Computed values

At the PET-MAD-S 1.6 (machine-learned potential) level, tetragonal Ti<sub>3</sub>SrBa<sub>2</sub>O<sub>9</sub> in #99 shows a cell volume of 189.0 Å³ and a number of formula units Z of 1.
According to PET-OMat-S (machine-learned potential), orthorhombic SnTa<sub>5</sub> in #65 has a unit cell volume of 224.5 Å³, a number of atoms in the cell of 12 and a volume per atom of 18.71 Å³.
At the HSE level, rhombohedral Al<sub>3</sub>In<sub>4</sub>P<sub>5</sub>As<sub>2</sub> in #160 shows a conventional cell volume (hexagonal axes) of 1010 Å³ and a number of formula units Z of 3.
At the r2SCAN+D3(BJ)-ATM level, rhombohedral Nb<sub>2</sub>KCsO<sub>6</sub> in #160 shows a unit cell volume (hexagonal axes) of 419.3 Å³ and a number of atoms in the cell of 30.